{"compound": "Na₄Mg₂SeS₃", "space_group": "Fmm2, no. 42", "method": "PET-OMat-S (machine-learned potential)", "cell volume [Å³]": 1045, "number of formula units Z": 4}
{"compound": "Sc₈As₂Se₅S", "space_group": "Immm, no. 71", "method": "r²SCAN", "cell volume (32 atoms) [Å³]": 646.7}
{"compound": "MnFe₂F₆", "space_group": "P4₂/mnm, no. 136", "method": "r2SCAN+U", "cell volume (18 atoms) [Å³]": 226.3}
{"compound": "RaGa₂H₆", "space_group": "R3m, no. 160", "method": "GGA-PBEsol", "cell volume (hexagonal axes) [Å³]": 448.9, "number of formula units Z": 3}
{"compound": "Mg₃CdCu₆Si₂", "space_group": "P3m1, no. 156", "method": "r²SCAN", "cell volume (12 atoms) [Å³]": 169.2, "volume per atom [Å³]": 14.10}
{"compound": "GeTa₂O₆", "space_group": "C2/c, no. 15", "method": "r2SCAN+rVV10", "cell volume [Å³]": 455.0, "number of atoms in the cell": 36}
{"compound": "Y2Cu3Zn", "space_group": "Cm", "method": "r²SCAN", "cell volume (Z = 2) [Å³]": 216.7}
{"compound": "Mg₈SiSn₃", "space_group": "Pm-3m, no. 221", "method": "r²SCAN", "cell volume [Å³]": 295.0, "number of formula units Z": 1, "volume per atom [Å³]": 24.58}
{"compound": "r-BN", "space_group": "R3m", "method": "r2SCAN+rVV10", "cell volume (hexagonal axes) [Å³]": 52.83, "number of formula units Z": 3}
{"compound": "CaAsPN₄", "space_group": "Cc, no. 9", "method": "GGA-PBEsol", "cell volume (28 atoms) [Å³]": 351.6}
{"compound": "HfZrMoN3", "space_group": "P3m1", "method": "SevenNet-0 (machine-learned potential)", "cell volume (Z = 2) [Å³]": 136.5}
{"compound": "VMn₃Ge₂C₂", "space_group": "P3m1, no. 156", "method": "r²SCAN", "cell volume [Å³]": 90.60, "number of formula units Z": 1, "volume per atom [Å³]": 11.32}
{"compound": "CdCl2-type NiI₂", "method": "BLYP", "remark": "it relaxed far from the starting structure", "cell volume (hexagonal axes, Z = 3) [Å³]": 511.7, "volume per atom [Å³]": 56.85}
{"compound": "CuPt-ordered Ga2AsSb", "space_group": "R3m", "method": "PET-MAD-S 1.6 (machine-learned potential)", "cell volume (hexagonal axes, 12 atoms) [Å³]": 310.1}
{"compound": "NaGdRhH₆", "space_group": "F-43m, no. 216", "method": "r²SCAN", "cell volume [Å³]": 353.2, "number of atoms in the cell": 36}
{"compound": "TiSnS4", "space_group": "Imma", "method": "GGA-PBEsol", "cell volume [Å³]": 508.5, "number of formula units Z": 4, "volume per atom [Å³]": 21.19}